Pt(111) bonded to PbF<sub>2</sub>(111) (fluorite structure) by r2SCAN+rVV10 with HSE06 band edges → Schottky barrier height for electrons 3.32 eV
C<sub>5</sub>H<sub>10</sub>N<sub>2</sub>O (space group Cc, #9) by r2SCAN+rVV10 → average partial charge on carbon by Bader partitioning 0.38 e, average partial charge on hydrogen by Bader partitioning 0.21 e, average partial charge on oxygen by Bader partitioning -1.30 e, average partial charge on nitrogen by Bader partitioning -1.34 e
Mg<sub>2</sub>Sn<sub>9</sub>O<sub>13</sub> (space group C2/m, #12) by r2SCAN → elastic constant C<sub>11</sub> 96.0 GPa, elastic constant C<sub>12</sub> 17.2 GPa, elastic constant C<sub>13</sub> 34.4 GPa, elastic constant C<sub>22</sub> 209 GPa, elastic constant C<sub>23</sub> 29.2 GPa, elastic constant C<sub>33</sub> 108 GPa
Tl<sub>2</sub>LiMnH<sub>6</sub> (space group P-3m1, #164) by PBEsol → density ρ 6.837 g/cm³, average nearest-neighbor distance 1.872 angstrom, mean bond length between the Tl site and its 18 nearest neighbours 2.950 angstrom
CsRhUS3 (space group Cmcm) by r2SCAN+rVV10 → mean Cs Bader volume 34.0 Å3, mean Rh Bader volume 18.3 Å3, mean U Bader volume 18.2 Å3, mean S Bader volume 26.1 Å3
PrTeCl (space group P4/nmm, #129), p-type carriers by HSE06 → maximum power factor per unit relaxation time (PF/τ) at room temperature 12 ×10¹⁰ W/(m K² s), maximum power factor per unit relaxation time (PF/τ) at 600 K 25 ×10¹⁰ W/(m K² s), maximum power factor per unit relaxation time (PF/τ) at 900 K 37 ×10¹⁰ W/(m K² s)
Mg<sub>3</sub>Mn<sub>2</sub>Al<sub>18</sub> (space group Fd-3m, #227) by r2SCAN → minimum manganese–aluminum bond distance d<sub>min</sub> 2.55 angstrom, minimum Al–Al interatomic distance 2.70 angstrom, minimum magnesium–aluminum bond distance d<sub>min</sub> 3.09 angstrom, minimum Mg–Mg interatomic distance 3.12 angstrom
MnSb<sub>2</sub>O<sub>4</sub> (space group P4<sub>2</sub>/mbc, #135) by r2SCAN+U → magnetization M 0.0 μB per atom
Ba<sub>2</sub>ZnCoO<sub>2</sub>Te<sub>2</sub> (space group P3m1, #156) by r2SCAN+rVV10 → per-atom electron population of the occupied O(2p) states 5.3, occupied O 2p band centre relative to the VBM -2.68 eV, per-atom electron population of the occupied Te(5s) states 1.8, occupied Te 5s band centre relative to the VBM -10.89 eV, per-atom electron population of the occupied Te(5p) states 5.1, occupied Te 5p band centre relative to the VBM -2.40 eV
Mg<sub>15</sub>WSi<sub>16</sub>O<sub>48</sub> (space group Cm, #8) by r2SCAN → shear elastic modulus 110 GPa, Young's modulus 285 GPa
Hf<sub>2</sub>RuAl<sub>3</sub> (space group R-3m, #166) by r2SCAN → principal EFG component V<sub>zz</sub> at the Hf site 1.68 ×10²¹ V/m², EFG asymmetry parameter η at the Hf site 0.00, Hf quadrupolar coupling constant C<sub>Q</sub> (absolute value) 137 MHz, highest zero-field quadrupole resonance frequency of the Hf nuclei 29.4 MHz, principal EFG component V<sub>zz</sub> at the Ru site 4.18 ×10²¹ V/m², EFG asymmetry parameter η at the Ru site 0.00
ordered Ba<sub>0.5</sub>Ca<sub>0.5</sub>YF<sub>5</sub> (space group I4/mmm, #139) by HSE06 → calculated E<sub>g</sub> (direct) 8.95 eV
kravtsovite (PdAg<sub>2</sub>S) by r2SCAN + SOC (remark: The undoped crystal's own electrons and holes change the coefficient by 10 μV/K or more up to 10²¹ per cm³ at 300 K, up to 10²¹ at 600 K and up to 10²¹ at 900 K, and the second set's often at heavier doping and lower temperature too. Those values, of which some even have their sign reversed, hang on the overlap, and on giving electrons and holes the same relaxation time. r2SCAN can close a real gap. HSE06 gives these bands no gap) → c-axis electrical conductivity per relaxation time σ/τ of the undoped material at room temperature 200 ×10¹⁸ per Ω m s, c-axis electrical conductivity per relaxation time σ/τ of the undoped material at 600 K 200 ×10¹⁸ per Ω m s, c-axis electrical conductivity per relaxation time σ/τ of the undoped material at 900 K 200 ×10¹⁸ per Ω m s
InTi<sub>3</sub>Se<sub>6</sub> (space group P-3m1, #164) by r2SCAN+rVV10 → In 5s partial density of states at the Fermi level per eV per In atom 0.084, In 5p partial density of states at the Fermi level per eV per In atom 0.46, Ti 3d partial density of states at the Fermi level per eV per Ti atom 0.82, Se 4p partial density of states at the Fermi level per eV per Se atom 0.082
LaY2PdPt2Sn3 (space group Amm2) by r2SCAN → shear elastic modulus 50.0 GPa, Young's modulus 130 GPa, Poisson's coefficient ν 0.30, density ρ 9.61 g/cm³, B 106 GPa, universal anisotropic index 0.15
Hf<sub>2</sub>ZnNi<sub>3</sub>Al<sub>2</sub> (space group P-4m2, #115) by PET-OMat-S (machine-learned potential) → bulk elastic modulus 146 GPa
LaNi6Ge4 (space group P-6m2) by r2SCAN → ΔE<sub>f</sub> -0.4 eV atom⁻¹
Cu<sub>2</sub>FeCrO<sub>4</sub> (space group P-3m1, #164) by r2SCAN+U → effective mass of electrons 3.00 m0
Sr2ZnO2I2 (space group I4/mmm), sheet, 2 layers by HSE06+D3 → VBM depth below vacuum 6.2 eV
Zr<sub>2</sub>Ni<sub>2</sub>IrPtAl<sub>2</sub> (space group P-4m2, #115) by r2SCAN → Zr 4d partial density of states at the Fermi level per eV per Zr atom 0.33, Ni 3d partial density of states at the Fermi level per eV per Ni atom 0.53, Ir 5d partial density of states at the Fermi level per eV per Ir atom 0.31, Pt 5d partial density of states at the Fermi level per eV per Pt atom 0.16, Al 3p partial density of states at the Fermi level per eV per Al atom 0.18
Pb<sub>3</sub>SnO<sub>6</sub> (space group R-3, #148), +2% strain applied along the [11-20] axis by r2SCAN+rVV10 → strain energy 2.393 meV/atom, stress along the uniaxial loading direction (positive for tension) 2.772 GPa
Mg<sub>12</sub>RhCu<sub>6</sub> (space group Im-3, #204) by r2SCAN → ε<sub>2</sub>^inter(0.5 eV) 56, ε<sub>2</sub>^inter(0.75 eV) 61, ε<sub>2</sub>^inter(1 eV) 63, ε<sub>2</sub>^inter(1.25 eV) 66, ε<sub>2</sub>^inter(1.5 eV) 31, ε<sub>2</sub>^inter(2 eV) 15
Ni<sub>3</sub>Zn<sub>2</sub>Al<sub>8</sub> (space group Cmmm, #65) by r2SCAN → minimum nickel–aluminum bond distance d<sub>min</sub> 2.46 angstrom, minimum zinc–aluminum bond distance d<sub>min</sub> 2.50 angstrom
ZrTi3Ni4In2Sb2 (space group C2) by r2SCAN+rVV10 (remark: doubtful: it includes the strain energy of another functional's geometry) → enthalpy of mixing ΔH<sub>mix</sub> from the I-42d end members Ti<sub>2</sub>Ni<sub>2</sub>InSb and Zr<sub>2</sub>Ni<sub>2</sub>InSb 13.61 meV/atom